At the MACE-MPA-0+D3(BJ) (machine-learned potential) level, monoclinic Li₂Tl₂SSe₃ in No. 5 shows a volume of 25.6 Å³/atom.